DFT results

| formula | symmetry | functional | remark | result |
|---|---|---|---|---|
| PbYF$_7$ | P2$_1$, no. 4 | DFT (r2SCAN) | - | net magnetic moment 0.00 μB per atom |
| As$_2$Te$_3$O$_{11}$ | P$\bar{1}$, no. 2 | r²SCAN+D4 | without LO-TO splitting | highest zone-center phonon frequency 865 cm⁻¹ |